{"formula": "tetragonal barium palladium antimonide (BaPd2Sb2)", "sg": "I4/mmm, #139", "case": "+2.4% uniaxial strain along [100]", "xc": "PBEsol+DMFT", "electronic heat capacity coefficient γ [mJ/(mol K²)]": 4.830}
{"formula": "tetragonal CoNi7 intermetallic", "sg": "I4/mmm, #139", "xc": "PBEsol+DMFT", "electronic heat capacity coefficient γ [mJ/(mol K²)]": 184.64}
{"formula": "tetragonal palladium platinum silicide (PdPtSi)", "sg": "P4/nmm, #129", "case": "1 + 1 superlattice", "xc": "PBEsol+DMFT", "electronic heat capacity coefficient γ [mJ/(mol K²)]": 1.971}
{"formula": "orthorhombic MoCo2 intermetallic", "sg": "Immm, #71", "case": "+3% biaxial strain in the (001) plane, other dimensions held", "xc": "PBEsol+DMFT", "electronic heat capacity coefficient γ [mJ/(mol K²)]": 25.128}
{"formula": "cubic LiPd2Sn intermetallic", "sg": "Fm-3m, #225", "case": "on the lattice of ZrPd2Sn", "xc": "PBEsol+DMFT", "electronic heat capacity coefficient γ [mJ/(mol K²)]": 3.724}
{"formula": "hexagonal Sc3Co intermetallic", "sg": "P6_3/mmc, #194", "xc": "PBEsol+DMFT", "electronic heat capacity coefficient γ [mJ/(mol K²)]": 18.124}
{"formula": "orthorhombic triiron boride (Fe3B)", "sg": "Pnma, #62", "case": "+1% uniaxial strain along [001]", "xc": "PBEsol+DMFT", "electronic heat capacity coefficient γ [mJ/(mol K²)]": 45.08}
{"formula": "cubic Ru2GaAl intermetallic", "sg": "Fm-3m, #225", "xc": "PBEsol+DMFT", "electronic heat capacity coefficient γ [mJ/(mol K²)]": 9.812}